Al2MoO6 in P42/mnm by GLLB-SC => calculated minimum direct gap minus fundamental gap from GLLB-SC 0.00 eV